ZnCuAgSiTe4 (I-4, no. 82) was studied in an optimally tuned hybrid (PBE-based), where its tuned short-range Hartree–Fock exchange fraction equals 31.0 % and its spread of the WF selected for tuning equals 3.19 Å².

Ga4AsP3 (P-43m) was studied in an optimally tuned hybrid (PBE-based), where its tuned short-range Hartree–Fock exchange fraction equals 22.5 % and its spread of the WF selected for tuning equals 3.44 Å².